Simulation summary

* Ba8As5Br (I-4): r²SCAN+rVV10 electrons per atom (filled shells, Br 4p) 5.8, band centre from the valence band top (filled shells, Br 4p) -4.83 eV
* ScPtZn (Cmcm): r²SCAN rms displacement at 298 K (Sc, a) 0.081 Å, rms displacement at 298 K (Sc, b) 0.076 Å, rms displacement at 298 K (Sc, c) 0.077 Å, rms displacement at 298 K (Pt, a) 0.070 Å, rms displacement at 298 K (Pt, b) 0.080 Å, rms displacement at 298 K (Pt, c) 0.078 Å
* GaSiTe3 (P-31m): r²SCAN+rVV10 electron density of states mass 0.93 m_e, effective density of conduction states at 300 K 2.3e+19 per cm³, distance to the next conduction band 0.00 eV, hole mass 0.47 m_e, hole density of states mass 0.92 m_e, effective density of valence states at 300 K 2.2e+19 per cm³
* Sr23CaSn4O32 (1 1 0) (Cmmm): r²SCAN surface energy 0.61 J/m2
* Fe2InSnO6 (P1), temp. 300 K: r²SCAN+U frequency below which heat is carried (50%) 61 cm-1, frequency below which heat is carried (90%) 156 cm-1
* Ag2GaAlTe4 (I-4): r²SCAN+rVV10 density 5.64 g/cm³, energy above competing phases 0 meV/atom, cohesive energy 3.22 eV/atom
* TcP2O7 (P21): r²SCAN net moment 0.00 μB/atom
* patrónite (vanadium tetrasulphide), temp. 600 K: r²SCAN+rVV10 median speed (heat carriers along the worst direction) 1.3 km/s, median lifetime (heat carriers along the worst direction) 7.5 ps
* Ho3Cu4Si4 (Immm): r²SCAN reflectance (450 nm) 47 %, reflectance (550 nm) 45 %, reflectance (633 nm) 50 %, reflectance (650 nm) 50 %
* GaAlO3 (Pna21), at 300 K: r²SCAN lattice thermal conductivity within one 100 nm grain (a) 2.8 W/(m K), lattice thermal conductivity within one 100 nm grain (b) 2.4 W/(m K), lattice thermal conductivity within one 100 nm grain (c) 2.1 W/(m K)
* SnH3SBr3 (Pmc21): r²SCAN+rVV10 shifted to the HSE06 gap calculated onset above band gap 0.06 eV, onset of direct absorption at 10 per μm 2.34 eV, direct absorption at 589 nm 7.2 per μm, efficiency of an ideal solar cell 0.5 μm thick by direct absorption 30.6 %
* amorphous AlNbO4 on monolayer WS2: r²SCAN with hybrid band edges (remark: a learned potential made the glass; this method failed its lab check) hole barrier 3.374 eV